Simulation summary

r²SCAN + SOC predicts that Ba3Al4O9 (P-1) has an energy separation of the spin-split valence bands of 0.00 meV, a k-linear spin-splitting coefficient of the valence band of 0.00 eV Å, a conduction-band spin splitting Δc of 0.00 meV and a conduction-band spin-splitting constant α of 0.00 eV Å.